Computed values

crystal & space group & method & formation energy [eV/atom] \\
\hline
Mo2NiCuAl4 & #38 & DFT-HSE06 & -0.24 \\